First-principles data

| Compound | Symmetry | Functional | Result |
|---|---|---|---|
| K7Mg3Ru2Nb2O12F9 | P4/nmm | r2SCAN | unit cell volume 870.8 Å³; number of formula units Z 2 |
| L21 TiFe2Si | - | PET-OMat-S (machine-learned potential) | unit cell volume (Z = 4) 183.8 Å³; volume per atom 11.48 Å³ |
| Sr4Ni8GaSiGe2 | Pm | PET-OMat-S (machine-learned potential) | unit cell volume (16 atoms) 307.3 Å³ |
| AlS2 | P-3m1 | rev-vdW-DF2 | unit cell volume (Z = 1) 52.95 Å³ |
| Sn3S4 | C2/m | HSE06+D3 | unit cell volume 323.1 Å³; number of atoms in the cell 14 |
| C8H6Se2 | P2_1/c | LDA | unit cell volume (32 atoms) 354.1 Å³; volume per atom 11.07 Å³ |
| ZnIn4P4S | R3m | r2SCAN+rVV10 | unit cell volume (hexagonal axes) 732.6 Å³; number of atoms in the cell 30 |
| wurtzite HgTe | P63mc | Stillinger-Weber (force field) | unit cell volume 134.8 Å³; number of atoms in the cell 4 |
| InAlAsSb | Pmm2 | PET-OMat-S (machine-learned potential) | unit cell volume 118.7 Å³; number of formula units Z 1 |
| SrHfAs2 | R-3m | r2SCAN+rVV10 | unit cell volume (hexagonal axes) 292.0 Å³; number of formula units Z 3; volume per atom 24.33 Å³ |
| CH3PCl3 | P1 | r2SCAN+D4 | unit cell volume (16 atoms) 327.5 Å³ |
| CaFe2ZrO6 | R32 | rigid-ion Morse (force field) | unit cell volume (hexagonal axes) 327.5 Å³; number of atoms in the cell 30; volume per atom 10.92 Å³ |